Calculated properties

[r²SCAN+rVV10] AcTe3 (P21/m), (10-1) surface: work function = 5.07 eV
[r2SCAN] YbNi4Au (F-43m), (100) surface, ending in 2 Ni over Yb: work function = 4.31 eV
[PBEsol] Ti2MoMn3 (P4/mmm), (110) surface, 4.2 Å film: work function = 4.44 eV
[r2SCAN] Nb4MoMn (P4/mmm), (110) surface, no spin: work function = 4.41 eV
[r2SCAN] GaGeO3 (P-31m), (10-11) surface, O-terminated, with Ga beneath: work function = 5.62 eV
[r2SCAN] Pt8In2As (P4/mmm), (101) surface, Pt-terminated, with In beneath: work function = 4.73 eV
[LDA] AgSn2Bi (Cmcm), (001) surface, 12.8 Å film: work function = 4.37 eV
[r2SCAN] alpha-MoB2, (10-10) surface, terminated by half a layer of Mo, with B beneath: work function = 4.32 eV
[PBEsol] LaAu, film, in (001) orientation,, about 9 Å thick, with Si for the outermost Au: work function = 2.87 eV
[r2SCAN] Ti2Co3Ga (P-3m1), (0001) surface, Co-terminated, with Ti beneath: work function = 4.05 eV
[r2SCAN] SrPd2P2 (I4/mmm), (112) surface, ending in P over SrPd2: work function = 3.60 eV
[WC] Nb6NiCu (I4/mmm), (100) surface, 4.6 Å film: work function = 4.03 eV
[HSE06] V5Mo2 (C2/m), (100) surface, 4.5 Å film: work function = 3.63 eV
[r2SCAN] ScCu2 (I4/mmm), (101) surface, terminated by half a layer of Cu, with Sc beneath: work function = 3.77 eV
[r2SCAN] PdGa5 (I4/mcm), (001) surface, terminated by half a layer of Ga, with 2 Ga beneath: work function = 4.62 eV
[r2SCAN] NaCl-type ScSb, (100) surface: work function = 4.28 eV
[r2SCAN] ordered W0.5Mo2.5Al (P-4m2), (100) surface, Mo-terminated, with WMoAl beneath: work function = 4.15 eV
[r2SCAN] shandite (Ni3Pb2S2), (01-12) surface, terminated by half a layer of NiPb2, with S beneath: work function = 3.98 eV
[r2SCAN] La5N4 (Immm), (001) surface: work function = 2.67 eV
[r2SCAN] HfZr2 (P6/mmm), (10-12) surface: work function = 3.59 eV
[HSEsol+SOC] SrRhZn (Pnma), (010) surface, 9.0 Å film: work function = 3.05 eV
[r2SCAN] ScCoGa5 (P4/mmm), (112) surface, no spin: work function = 4.53 eV
[HSE06] Ti3InN (C2/m), (100) surface, 13.3 Å film: work function = 3.88 eV
[r2SCAN] Mn3FeSi4 (R3), (01-12) surface, ending in Si over MnSi and Mn: work function = 4.69 eV